Computed values

| Compound | Space group | Theory | Unit-cell volume (Z = 4) [Å³] |
|---|---|---|---|
| WGeSi | Cmmm | hybrid DFT (HSE06) | 169.8 |